Computed values

[r²SCAN] monoclinic La2Sc (space group C2/m): stiffness coefficient c44 = 28.9 GPa, stiffness coefficient c55 = 21.0 GPa, stiffness coefficient c66 = 21.4 GPa, stiffness coefficient c15 = -5.1 GPa, stiffness coefficient c25 = -6.0 GPa, stiffness coefficient c35 = 10.0 GPa
[r²SCAN] YRh4In (space group F-43m): stiffness coefficient c11 = 234 GPa, stiffness coefficient c12 = 145 GPa, stiffness coefficient c44 = 75.2 GPa
[r²SCAN] nickeline (NiAs) (space group P63/mmc): stiffness coefficient c11 = 223 GPa, stiffness coefficient c12 = 131 GPa, stiffness coefficient c13 = 98.0 GPa, stiffness coefficient c33 = 239 GPa, stiffness coefficient c44 = 63.7 GPa
[r²SCAN] hexagonal Sc3Ga (space group P63/mmc): stiffness coefficient c11 = 120 GPa, stiffness coefficient c12 = 46.7 GPa, stiffness coefficient c13 = 43.1 GPa, stiffness coefficient c33 = 128 GPa, stiffness coefficient c44 = 48.9 GPa
[r²SCAN+rVV10] C8H10FN3O5 (space group P21): stiffness coefficient c44 = 8.8 GPa, stiffness coefficient c55 = 9.0 GPa, stiffness coefficient c66 = 5.6 GPa, stiffness coefficient c15 = -2.5 GPa, stiffness coefficient c25 = -2.9 GPa, stiffness coefficient c35 = 2.7 GPa
[r²SCAN] orthorhombic Pt2AuZn8 (space group Immm): stiffness coefficient c11 = 182 GPa, stiffness coefficient c12 = 120 GPa, stiffness coefficient c13 = 123 GPa, stiffness coefficient c22 = 114 GPa, stiffness coefficient c23 = 114 GPa, stiffness coefficient c33 = 145 GPa
[r²SCAN] monoclinic Cu2ZrTeSe2 (space group C2/m): stiffness coefficient c11 = 86.8 GPa, stiffness coefficient c12 = 30.0 GPa, stiffness coefficient c13 = 26.8 GPa, stiffness coefficient c22 = 101 GPa, stiffness coefficient c23 = 27.7 GPa, stiffness coefficient c33 = 55.0 GPa
[r²SCAN+U+rVV10] FeOCl (space group Pmmn): stiffness coefficient c11 = 159 GPa, stiffness coefficient c12 = 54.4 GPa, stiffness coefficient c13 = 15.1 GPa, stiffness coefficient c22 = 155 GPa, stiffness coefficient c23 = 15.2 GPa, stiffness coefficient c33 = 33.6 GPa
[r²SCAN] Ti2SiN (space group P63/mmc): stiffness coefficient c11 = 309 GPa, stiffness coefficient c12 = 107 GPa, stiffness coefficient c13 = 137 GPa, stiffness coefficient c33 = 375 GPa, stiffness coefficient c44 = 161 GPa
[r²SCAN] orthorhombic La2Pt5Ga4 (space group Fmmm): stiffness coefficient c44 = 49.5 GPa, stiffness coefficient c55 = 58.9 GPa, stiffness coefficient c66 = 41.7 GPa
[r²SCAN] monoclinic La2Mg3Ni2Zn (space group Cm): stiffness coefficient c44 = 52.0 GPa, stiffness coefficient c55 = 35.2 GPa, stiffness coefficient c66 = 9.8 GPa, stiffness coefficient c15 = 3.2 GPa, stiffness coefficient c25 = -2.6 GPa, stiffness coefficient c35 = 1.7 GPa
[r²SCAN] orthorhombic V3Ni2Rh3 (space group Pmmm): stiffness coefficient c11 = 326 GPa, stiffness coefficient c12 = 171 GPa, stiffness coefficient c13 = 203 GPa, stiffness coefficient c22 = 382 GPa, stiffness coefficient c23 = 188 GPa, stiffness coefficient c33 = 309 GPa
[r²SCAN+U and HSE06] monoclinic CsMnP4O12 (space group P21): stiffness coefficient c11 = 67.3 GPa, stiffness coefficient c12 = 20.8 GPa, stiffness coefficient c13 = 29.4 GPa, stiffness coefficient c22 = 80.4 GPa, stiffness coefficient c23 = 14.8 GPa, stiffness coefficient c33 = 52.5 GPa
[r²SCAN+rVV10] tetragonal Mg3SnTe4 (space group I-42m) (remark: elastically unstable): stiffness coefficient c11 = 40.9 GPa, stiffness coefficient c12 = 31.6 GPa, stiffness coefficient c13 = 31.9 GPa, stiffness coefficient c33 = 40.5 GPa, stiffness coefficient c44 = -7.1 GPa, stiffness coefficient c66 = 3.5 GPa
[r²SCAN+rVV10] monoclinic ordered LaSb0.2P0.8 (space group C2/m): stiffness coefficient c44 = 39.0 GPa, stiffness coefficient c55 = 49.3 GPa, stiffness coefficient c66 = 63.0 GPa, stiffness coefficient c15 = -7.8 GPa, stiffness coefficient c25 = -14.7 GPa, stiffness coefficient c35 = 20.9 GPa
[r²SCAN+U] orthorhombic Li5CrCl8 (space group Cmmm): stiffness coefficient c44 = 18.2 GPa, stiffness coefficient c55 = 11.9 GPa, stiffness coefficient c66 = 18.1 GPa